Simulation summary

BiGa2O5 [C2/c, No. 15] | r²SCAN+rVV10 | conventional cell volume (64 atoms): 745.0 Å³
SbAl4PAs4 [Imm2, No. 44] | GFN1-xTB (tight binding) | cell volume: 459.0 Å³ | number of formula units Z: 2
In3Al4P4As3 [R3m, No. 160] | HSE12 | unit cell volume (hexagonal axes, 42 atoms): 989.9 Å³
InGa2P2As [Imm2, No. 44] | PET-MAD-S 1.6 (machine-learned potential) | unit cell volume: 273.7 Å³ | number of formula units Z: 2
Mg2BN2Cl [C2/c, No. 15] | DFT (PBEsol) | unit cell volume (Z = 4): 356.4 Å³
Li3H3As2 [Pm] | N12 | volume of the conventional unit cell: 124.5 Å³ | number of formula units Z: 1
CuPtSbS3 [P2_12_12_1, No. 19] | DFT (r2SCAN) | cell volume V (Z = 4): 473.5 Å³
BaSnN2 [I-42d] | hybrid DFT (HSE06) | cell volume (16 atoms): 294.7 Å³
BaTa2F6 [P-31m, No. 162] | DFT-LDA | conventional cell volume (Z = 1): 126.6 Å³ | volume per atom: 14.07 Å³
TiCuIn [P6_3/mmc, No. 194] | DFT (r2SCAN) | cell volume: 100.1 Å³ | number of formula units Z: 2
Ti2O3 [Cc] | r²SCAN+U | volume of the conventional unit cell (40 atoms): 452.8 Å³
RbNaLi2S2 [P4mm, No. 99] | PET-OMat-S (machine-learned potential) | unit cell volume: 134.1 Å³ | number of atoms in the cell: 6
Mg2CoWO6 [R3] | r²SCAN+U | volume of the unit cell (hexagonal axes, 30 atoms): 317.7 Å³
sinoite (Si2ON2) | r²SCANh | unit-cell volume: 236.0 Å³ | number of atoms in the cell: 20
AsSBr [P2_1/m, No. 11] | DFT-LDA | volume of the conventional unit cell (6 atoms): 142.4 Å³
chalcopyrite CdGeAs2 [I-42d] | DFT (r2SCAN) | unit cell volume (Z = 4): 404.3 Å³
SnSb2P2I2 [R3m, No. 160] | DFT (PBE) | unit cell volume (hexagonal axes): 609.2 Å³ | number of atoms in the cell: 21
HfHgCu4 [F-43m, No. 216] | hybrid DFT (HSE06) | unit-cell volume: 345.4 Å³ | number of formula units Z: 4
Ba [Im-3m, No. 229] | DFT (PBE) | cell volume V (2 atoms): 113.3 Å³
MgHgTe2 [Pmc2_1, No. 26] | r²SCAN+rVV10 | volume of the unit cell: 272.6 Å³ | number of atoms in the cell: 8 | volume per atom: 34.07 Å³
SrO [P4_2/mnm, No. 136] | r²SCAN+D4 | conventional cell volume (Z = 4): 180.1 Å³ | volume per atom: 22.51 Å³
Ca(SH)Cl [C2/m, No. 12] | r²SCAN+rVV10 | volume of the conventional unit cell (Z = 4): 367.8 Å³ | volume per atom: 22.99 Å³
Ti4W2Ge5 [Ibam, No. 72] | DFT (r2SCAN) | unit cell volume (44 atoms): 689.9 Å³ | volume per atom: 15.68 Å³
Na2RaCdAs2 [Pmc21] | r²SCAN+rVV10 | unit-cell volume (12 atoms): 337.9 Å³ | volume per atom: 28.16 Å³
orthorhombic perovskite BaTiO3 | DFT (PBE) | volume of the unit cell: 136.9 Å³ | number of atoms in the cell: 10
Si4Ge3C [P-43m, No. 215] | DFT (PBEsol) | cell volume (8 atoms): 144.7 Å³
SrCd2P2 [P-3m1, No. 164] | PET-MAD-S 1.6+D3(BJ) (machine-learned potential) | conventional cell volume (5 atoms): 117.3 Å³ | volume per atom: 23.46 Å³
Gd3Ta4Ge4 [I4/mmm, No. 139] | DFT (r2SCAN) | cell volume: 452.8 Å³ | number of atoms in the cell: 22 | volume per atom: 20.58 Å³
B2P2O7F2 [P-1] | DFT (r2SCAN) | cell volume V (Z = 1): 138.5 Å³
Tb2Fe12P7 [Pm, No. 6] | DFT (r2SCAN) | unit-cell volume: 270.1 Å³ | number of atoms in the cell: 21 | volume per atom: 12.86 Å³
Mg2ZnSi3N6 [Cm, No. 8] | MACE-MPA-0 (machine-learned potential) | cell volume V: 263.9 Å³ | number of formula units Z: 2 | volume per atom: 11.00 Å³
Li3PO2S2 [Pc, No. 7] | r²SCAN+rVV10 | unit-cell volume: 220.8 Å³ | number of formula units Z: 2 | volume per atom: 13.80 Å³